[rev-vdW-DF2] Ca3IrAl3Si2 [P-62m, #189], (10-10) surface, film thickness 17.8 Å: electron work function = 2.92 eV
[DFT (r2SCAN)] Pb2HgS2Cl2 [C2/m, #12]: CBM effective mass = 0.56 m_0
[r²SCAN+SOC] barium perchlorate (Ba(ClO4)2) [Fddd, #70], p-type conduction (remark: The holes are so heavy that they may hop rather than move in bands, which the calculation assumes): S at carrier concentration 1e+18 cm⁻³ and T = 300 K = 786 uV/K, S at carrier concentration 1e+19 cm⁻³ and T = 300 K = 588 uV/K, S at carrier concentration 1e+20 cm⁻³ and T = 300 K = 390 uV/K, S at carrier concentration 1e+21 cm⁻³ and T = 300 K = 194 uV/K
[r²SCAN+rVV10] GaAl4As5 [R3m]: formation enthalpy = -0.57 eV/atom
[DFT (r2SCAN)] marcasite iron(II) disulfide: C44 = 106 GPa, C55 = 151 GPa, C66 = 147 GPa
[DFT (r2SCAN)] Sc5Co2Pd [I4/mcm, #140]: partial DOS of Sc 3d states at E_F per eV and Sc atom = 0.73, partial DOS of Co 3d states at E_F per eV and Co atom = 0.46, partial DOS of Pd 4d states at E_F per eV and Pd atom = 0.083
[HSEsol] Sc2Si4O11 [C2/c]: formation enthalpy = -3.24 eV/atom
[DFT (r2SCAN)] Sc8As4PS3 [R-3m]: g(E_F) = 0.33 per eV per atom